1. triclinic Tl2TiO3 in P-1, triclinic: r2SCAN+rVV10 unit cell volume 218.3 Å³, number of formula units Z 2